Simulation summary

tantalum niobium nitride Ta2NbN3 in P-62c by GGA-PBEsol → volume of the conventional unit cell 134.8 Å³, number of formula units Z 2
Au2PbCO in Amm2 by GGA-PBEsol → volume of the unit cell (Z = 4) 337.1 Å³, volume per atom 16.85 Å³
V2MoN3 in R32 by TPSS → volume of the unit cell (hexagonal axes, Z = 3) 164.5 Å³
intermetallic Ti3Sn in Pm-3m by PET-OMat-S (machine-learned potential) → volume of the conventional unit cell 71.92 Å³, number of formula units Z 1, volume per atom 17.98 Å³
SrCaZrTiO6 in P-42c by DFT-LDA → unit cell volume 240.2 Å³, number of atoms in the cell 20
LiOH in P4/nmm by r2SCAN meta-GGA → unit cell volume (Z = 2) 52.74 Å³
trirutile zinc tantalate by r2SCAN meta-GGA → cell volume V (18 atoms) 206.5 Å³
Hg2Zn3Cd5S4Se6 in Cm by Stillinger-Weber (force field) → volume of the unit cell 999.8 Å³, number of atoms in the cell 40, volume per atom 24.99 Å³
intermetallic Pa2ZnAl3 in P6_3/mmc by r2SCAN meta-GGA → cell volume V 231.7 Å³, number of formula units Z 2, volume per atom 19.31 Å³
AgZnGaS3 in Cm by r2SCAN meta-GGA → volume of the conventional unit cell (12 atoms) 250.4 Å³, volume per atom 20.86 Å³
ReOs3 in P63/mmc by r2SCAN meta-GGA → unit cell volume 113.2 Å³, number of formula units Z 2
zircon-type scandium(III) phosphate by rVV10 → cell volume V (Z = 4) 258.2 Å³, volume per atom 10.76 Å³
Bi3SbTe6 in R-3m by r²SCAN+D4 → unit cell volume (hexagonal axes) 2092 Å³, number of atoms in the cell 60
intermetallic WCo4Al in P-3m1 by EAM (force field) → volume of the unit cell (Z = 2) 157.2 Å³
titanium molybdenum carbide Ti2Mo2C3 in P-1 by PET-MAD-S 1.6 (machine-learned potential) → cell volume 80.68 Å³, number of formula units Z 1, volume per atom 11.53 Å³
potassium uranium selenide K3U2Se6 in R-3c by r²SCAN+rVV10 → volume of the unit cell (hexagonal axes, Z = 6) 2054 Å³, volume per atom 31.12 Å³
magnesium cadmium sulfide MgCdS2 in P3m1 by PET-OMAD-S+D3(BJ) (machine-learned potential) → unit cell volume 91.81 Å³, number of formula units Z 1, volume per atom 22.95 Å³
yttrium indium gallium nitride Y6InGaN8 in C2/m by SevenNet-l3i5 (machine-learned potential) → unit cell volume 447.4 Å³, number of formula units Z 2, volume per atom 13.98 Å³
Sc4Rh8Zn2CdGa in I4/mmm by GGA-PBEsol → unit cell volume (Z = 2) 479.3 Å³
BaSr3H4As4 in Imm2 by MS-PBEl → conventional cell volume 616.9 Å³, number of formula units Z 2
calcium magnesium antimonide Ca3Mg3Sb4 in P6_3mc by r2SCAN meta-GGA → volume of the unit cell 582.4 Å³, number of formula units Z 2, volume per atom 29.12 Å³
TaCl3Br in C2/m by rev-vdW-DF2 → conventional cell volume (20 atoms) 510.4 Å³, volume per atom 25.52 Å³
ordered GaTe0.5S0.5 in P-6m2 by PBE+D3(BJ) → unit cell volume (8 atoms) 204.5 Å³
NaBCl4 in I4_1/a by r2SCAN meta-GGA → volume of the conventional unit cell (24 atoms) 603.6 Å³
YbNbO4 in I41/amd by r2SCAN meta-GGA → volume of the conventional unit cell (24 atoms) 334.3 Å³
VFe2Co in P4/mmm by r2SCAN meta-GGA → cell volume V (Z = 1) 47.92 Å³, volume per atom 11.98 Å³
PbYBiZrO6 in P4bm by r²SCAN+rVV10 → unit cell volume (20 atoms) 299.0 Å³
Pb3GeO4 in I4mm by r2SCAN meta-GGA → unit cell volume (16 atoms) 306.9 Å³, volume per atom 19.18 Å³
strontium nickel boride SrNi3B in Imma by r2SCAN meta-GGA → unit-cell volume (Z = 4) 293.0 Å³
Mo6GaSb in Pm-3 by mBEEF → unit-cell volume (8 atoms) 124.0 Å³
intermetallic MoNi3Al2 in P4/mmm by HSE12 → conventional cell volume 71.63 Å³, number of formula units Z 1
intermetallic Ca6Sc2Cu3Au5 in I4mm by GGA-PBEsol → cell volume 677.4 Å³, number of atoms in the cell 32